crystal; symmetry; system; theory; remark; result; measured
SnTe3; Cmcm; -; r²SCAN+rVV10; -; "tin electric field gradient (Vzz) -2.57 ×10²¹ V/m²; Sn-site field-gradient asymmetry parameter 0.01"; -
CaHf2Pt2; I4/mmm; -; r2SCAN; -; "G 41.9 GPa; Young modulus 112 GPa; Poisson's ratio ν 0.34; theoretical density 11.6 g/cm3; hydrostatic bulk modulus 118 GPa; universal anisotropy index (5G_V/GR + KV/KR − 6) 0.28"; -
MnCuAu5; P4/mmm; -; r2SCAN; -; (ρλ)_max (worst transport axis) 37.9 ×10⁻¹⁶ Ω m²; -
Ru2VO4F2; Cmmm; -; r²SCAN+U; -; formation energy -1.83 eV atom⁻¹; -
Co3O4(100) on a monoclinic Al2O3(100) substrate; -; -; r²SCAN+rVV10 with HSE06 band edges; -; "ΔEv (Co3O4 relative to Al2O3) 1.02 eV; ΔEc (Co3O4 relative to Al2O3) -2.41 eV"; -
RuGa2; Fddd; -; AMSET without the carriers' screening of phonons (r²SCAN's bands fitted to HSE06's, with spin-orbit coupling); -; "relative contribution of polar optical phonons to hole scattering in the pure crystal at 600 K 99 %; thermoelectric power factor (PF) anisotropy ratio, best/worst axis, with hole doping optimized for the best axis (AMSET, T = 600 K) 1.4; AMSET best-axis power factor S²σ at optimal hole doping at 600 K 28.1 μW/(cm K²); electrical conductivity σ computed with AMSET for 10¹⁹ cm⁻³ hole doping at 600 K 296 S/cm; μh (p = 10¹⁹ cm⁻³, 600 K, AMSET) 185 cm²/Vs"; -
ZrAu7; Fm-3m; -; PBEsol; without LO-TO splitting; highest optical phonon frequency at Γ 159 1/cm; -
LaFe5P3(150) slab; Cmcm; -; r2SCAN; -; specific surface energy 1.43 J/m2; -
F-43m CuBr(110) on I-42d ZnSiAs2(110); -; -; r²SCAN+rVV10; -; "separation work 0.88 J/m2; smallest atom-to-atom distance between the two slabs 2.28 angstrom; interface dipole energy 0.00 eV"; -
ilmenite-type ZnSiO3; R-3; +2% biaxial strain in the (10-10) plane; HSE06; -; electron band mass 0.36 m0; -
Sr3CaSe4; P4/mmm; conduction electrons; r²SCAN+SOC; -; "300 K Seebeck coefficient when doped to 1e+18 carriers per cubic centimeter -493 μV/K; 300 K Seebeck coefficient when doped to 1e+19 carriers per cubic centimeter -297 μV/K; 300 K Seebeck coefficient when doped to 1e+20 carriers per cubic centimeter -122 μV/K; 300 K Seebeck coefficient when doped to 1e+21 carriers per cubic centimeter -29 μV/K"; -
CoRuF6; R-3; -; r²SCAN+U; -; "cobalt electric field gradient (Vzz) 9.02 ×10²¹ V/m²; Co-site field-gradient asymmetry parameter 0.23; modulus of the cobalt nuclear quadrupole coupling e²Qq/h 91.6 MHz; position of the highest-frequency peak in the cobalt NQR spectrum 19.5 MHz; ruthenium electric field gradient (Vzz) 24.1 ×10²¹ V/m²; Ru-site field-gradient asymmetry parameter 0.06"; -
SrYPd4In2; P-6m2; -; r2SCAN; -; volume per atom 21.7 Å^3/atom; -
8H-SiC; P63mc; -; r2SCAN; signs depend on the cell's orientation; "Pockels tensor component r13 0.28 pm/V; Pockels tensor component r51 0.27 pm/V"; -
Sr2SeTe; P4/mmm; -; r2SCAN; -; "lowest optical phonon frequency at Γ (imaginary shown as negative) 56.73 1/cm; κl,avg (300 K) 5.429 W/(m·K); κph(300 K) perpendicular to the c axis 5.689 W/(m·K); lattice thermal conductivity κL along c at 300 K 4.910 W/(m·K); average κL at 300 K (isotopically pure) 5.555 W/(m·K)"; -
InGaZnO4(11-20) on a rhombohedral Al2O3(01-12) substrate; -; -; r²SCAN+rVV10 with HSE06 band edges; -; "ΔEv (InGaZnO4 relative to Al2O3) 0.81 eV; ΔEc (InGaZnO4 relative to Al2O3) -4.40 eV"; the interface of InGaZnO4 with Al2O3: valence band offset = 0.95 eV (InGaZnO4's edge is the higher, film), conduction band offset = 2.35 eV (Al2O3's edge is the higher, film)